First-principles data

Sc4Se5S (space group C2/m) was studied in HSE06 + spin-orbit coupling, where its intrinsic Seebeck coefficient at room temperature equals -138 uV/K, its intrinsic Seebeck coefficient at 600 K equals -103 uV/K and its intrinsic Seebeck coefficient at 900 K equals -94 uV/K. Within r2SCAN + spin-orbit coupling, rock-salt YN (space group Fm-3m) (remark: The undoped crystal's own electrons and holes change the coefficient by 10 μV/K or more up to 10¹⁸ per cm³ at 600 K and up to 10¹⁹ at 900 K, and the second set's often at heavier doping and lower temperature too. Those values, of which some even have their sign reversed, hang on the gap, and on giving electrons and holes the same relaxation time. r2SCAN usually makes a gap too narrow. HSE06 gives these bands a gap of 1.07 eV) is found to have an intrinsic Seebeck coefficient at room temperature of -477 uV/K, an intrinsic Seebeck coefficient at 600 K of -244 uV/K and an intrinsic Seebeck coefficient at 900 K of -163 uV/K. monoclinic ZrSe3 (space group P21/m) was studied in HSE06 + spin-orbit coupling, where its intrinsic Seebeck coefficient at 600 K equals -325 uV/K and its intrinsic Seebeck coefficient at 900 K equals -281 uV/K. Within r2SCAN + spin-orbit coupling, CdS (space group R3m) is found to have an intrinsic Seebeck coefficient at 900 K of -702 uV/K. PtSnO4 (space group I41md) was studied in r2SCAN + spin-orbit coupling (remark: The undoped crystal's own electrons and holes change the coefficient by 10 μV/K or more up to 10¹⁸ per cm³ at 900 K, and the second set's often at heavier doping and lower temperature too. Those values hang on the gap, and on giving electrons and holes the same relaxation time. r2SCAN usually makes a gap too narrow. HSE06 gives these bands a gap of 2.63 eV), where its thermopower S (undoped, a direction, 900 K) equals -635 uV/K and its c-axis Seebeck coefficient α_c (undoped, T = 900 K) equals -376 uV/K.